Computed values

r²SCAN+rVV10 predicts that C11H13N5 (space group C2/c) has a distance to the convex hull of 185 meV/atom, a cohesive energy of 4.83 eV per atom and a density of 1.55 g cm⁻³.

r²SCAN+U gives SrCu2(BO3)2 (space group I-42m) a distance to the convex hull of 23 meV/atom and a density of 4.08 g cm⁻³. In the lab, it shows a density of 4.1 g/cm³ (tetragonal).

r²SCAN+rVV10 predicts that UHo2K2S6 (space group C2/m) (remark: 4f levels left out) has a distance to the convex hull of 19 meV/atom, a density of 4.58 g cm⁻³ and a net moment of the non-4f electrons of 0.00 μB per formula unit.

r²SCAN+U+rVV10 gives Fe2CoBr8 (space group C2/m) a distance to the convex hull of 52 meV/atom and a density of 4.13 g cm⁻³.